DFT results

compound; space group; functional; unit-cell edge length a [angstrom]; lattice constant c [angstrom]; ρ_calc [g/cm³]; mean nearest-neighbor separation [angstrom]
Cs3SbTe3; R3m; PBEsol; 11.91; 7.711; 4.747; 3.193